DFT results

We ran a dielectric-dependent hybrid + spin-orbit coupling on the La0.5Y0.5Al0.25Sc0.75O3/Ag0.5K0.5NbO3 interface on a (001) Ag0.5K0.5NbO3 substrate and found that its hole barrier from the first layer into the second layer is -0.439 eV, its computed band gap of the first layer is 6.408 eV and its computed band gap of the second layer is 2.731 eV.

We ran a dielectric-dependent hybrid + spin-orbit coupling on BaZr0.5Ge0.5O3/BaTiO3 on KTaO3(001) and found that its hole barrier from the first layer into the second layer is -0.524 eV, its computed band gap of the first layer is 6.147 eV and its computed band gap of the second layer is 3.197 eV.

We ran HSE06 + spin-orbit coupling on the Hg₀.₂₅Mg₀.₇₅S₀.₀₆₂₅Se₀.₉₃₇₅/In₀.₅Al₀.₄₃₇₅Ga₀.₀₆₂₅P₀.₈₁₂₅Sb₀.₁₈₇₅ interface on a (110) Zn₀.₁₈₇₅Mg₀.₈₁₂₅Se substrate and found that its hole barrier from the first layer into the second layer is -1.029 eV, its computed band gap of the first layer is 2.206 eV and its computed band gap of the second layer is 1.595 eV.

When the β-Al₁.₂₅In₀.₅Ga₀.₂₅O₃/β-Al₀.₅In₀.₂₅Ga₁.₂₅O₃ interface on a (010) β-Al₀.₅In₀.₂₅Ga₁.₂₅O₃ substrate is calculated with a dielectric-dependent hybrid + spin-orbit coupling (remark: this method failed a lab check: barrier for holes), the hole barrier from the first layer into the second layer is -0.236 eV.

We ran a dielectric-dependent hybrid + spin-orbit coupling on the β-Ga₁.₇₅In₀.₂₅O₃/β-Al₁.₂₅In₀.₂₅Ga₀.₅O₃ interface on a (−201) β-Ga₂O₃ substrate (remark: this method failed a lab check: barrier for holes) and found that its hole barrier from the first layer into the second layer is 0.293 eV.

When the Al₀.₁₈₇₅Ga₀.₈₁₂₅As₀.₈₁₂₅P₀.₁₈₇₅/ZnSe interface on a (110) Ge substrate is calculated with HSE06 + spin-orbit coupling, the hole barrier from the first layer into the second layer is 0.824 eV, the computed band gap of the first layer is 1.662 eV and the computed band gap of the second layer is 2.319 eV.

We ran HSE06 + spin-orbit coupling on Al0.5625Ga0.4375As0.625P0.375/Ge on Ge(110) and found that its hole barrier from the first layer into the second layer is -1.072 eV, its computed band gap of the first layer is 1.973 eV and its computed band gap of the second layer is 0.716 eV.

We ran a dielectric-dependent hybrid + spin-orbit coupling on KTaO3/KTa0.25Nb0.75O3 on KTa0.25Nb0.75O3(001) and found that its hole barrier from the first layer into the second layer is -0.157 eV, its computed band gap of the first layer is 3.768 eV and its computed band gap of the second layer is 3.019 eV.

When KTaO3/LaAl0.5In0.5O3 on SrTiO3(001) is calculated with a dielectric-dependent hybrid + spin-orbit coupling, the hole barrier from the first layer into the second layer is -0.018 eV, the computed band gap of the first layer is 3.854 eV and the computed band gap of the second layer is 6.431 eV.

When the SrZrO₃/Ba₀.₅Sr₀.₅Zr₀.₂₅Hf₀.₇₅O₃ interface on a (001) SrZrO₃ substrate is calculated with a dielectric-dependent hybrid + spin-orbit coupling, the hole barrier from the first layer into the second layer is -0.050 eV, the computed band gap of the first layer is 5.925 eV and the computed band gap of the second layer is 5.857 eV.

We ran a dielectric-dependent hybrid + spin-orbit coupling on the SrTiO3/LaSc0.5Al0.5O3 interface on a (001) LaSc0.5Al0.5O3 substrate and found that its hole barrier from the first layer into the second layer is 0.360 eV, its computed band gap of the first layer is 3.439 eV and its computed band gap of the second layer is 6.399 eV.

When the KTaO3/BiSc0.75Al0.25O3 interface on a (001) BiSc0.75Al0.25O3 substrate is calculated with a dielectric-dependent hybrid + spin-orbit coupling, the hole barrier from the first layer into the second layer is -0.956 eV, the computed band gap of the first layer is 3.793 eV and the computed band gap of the second layer is 3.303 eV.

When GaAs/Ge0.875Sn0.125 on GaAs(110) is calculated with HSE06 + spin-orbit coupling, the hole barrier from the first layer into the second layer is -0.851 eV, the computed band gap of the first layer is 1.304 eV and the computed band gap of the second layer is 0.268 eV.

We ran HSE06 + spin-orbit coupling on Al0.5Ga0.5As/Zn0.6875Cd0.3125S on GaAs(110) and found that its hole barrier from the first layer into the second layer is 1.26 eV, its computed band gap of the first layer is 1.94 eV and its computed band gap of the second layer is 2.57 eV.

When In0.125Al0.25Ga0.625As0.25P0.25Sb0.5/Hg0.25Zn0.375Mg0.375S0.4375Se0.5625 on InP(110) is calculated with HSE06 + spin-orbit coupling, the hole barrier from the first layer into the second layer is 1.285 eV, the computed band gap of the first layer is 1.158 eV and the computed band gap of the second layer is 1.880 eV.

We ran HSE06 + spin-orbit coupling on the Ge/Hg₀.₁₂₅Zn₀.₈₇₅S₀.₃₁₂₅Se₀.₆₈₇₅ interface on a (110) GaAs substrate and found that its hole barrier from the first layer into the second layer is 1.49 eV, its computed band gap of the first layer is 0.711 eV and its computed band gap of the second layer is 2.02 eV.

We ran HSE06 + spin-orbit coupling on the Al₀.₇₅In₀.₂₅P/Ge interface on a (110) MgS₀.₉₃₇₅Te₀.₀₆₂₅ substrate and found that its hole barrier from the first layer into the second layer is -1.443 eV, its computed band gap of the first layer is 2.091 eV and its computed band gap of the second layer is 0.573 eV.